Calculated properties

Calculations on Ti2Si3 (P63/mmc, no. 194) with GGA-PBEsol yield a volume of the conventional unit cell of 160.6 Å³ and a number of atoms in the cell of 10.
Calculations on Bi2FeAlO6 (P21/c, no. 14) with r2SCAN+U yield a unit cell volume (20 atoms) of 229.4 Å³.
Calculations on Sc2Al3B3N8 (Pm, no. 6) with MACE-MPA-0 (machine-learned potential) yield a conventional cell volume of 152.7 Å³ and a number of atoms in the cell of 16.
With LDA, we obtain for TiVPtS6 (Cm, no. 8) a conventional cell volume of 307.5 Å³ and a number of atoms in the cell of 18.
With GGA-PBEsol, we obtain for YRhTe (F-43m, no. 216) a cell volume (12 atoms) of 267.2 Å³.
With GGA-PBE, we obtain for zincblende SiGe a unit cell volume (8 atoms) of 176.8 Å³.
With r2SCAN+rVV10, we obtain for K2Zn2AsP (P-6m2, no. 187) a volume of the unit cell of 148.3 Å³ and a number of formula units Z of 1.
With r²SCAN, we obtain for Y3NbO7 (Pnma, no. 62) a unit cell volume of 582.2 Å³, a number of atoms in the cell of 44 and a volume per atom of 13.23 Å³.
Calculations on KSrBi2 (P4/mmm, no. 123) with r²SCAN yield a cell volume (4 atoms) of 153.8 Å³.
Calculations on Ba2BiSbO6 (C2/m, no. 12) with GGA-PBE yield a volume of the conventional unit cell (20 atoms) of 323.2 Å³.
Calculations on Tl2AlGaSe4 (I-42m, no. 121) with MACE-MPA-0 (machine-learned potential) yield a unit cell volume (16 atoms) of 445.0 Å³.
With r²SCAN, we obtain for Sc2BiP (R-3m) a volume of the unit cell (hexagonal axes, 12 atoms) of 270.8 Å³.